Calculated properties

Co2Y2Mg3 (C2/m, no. 12) by MACE-MPA-0 (machine-learned potential) => unit-cell volume (14 atoms) 293.7 Å³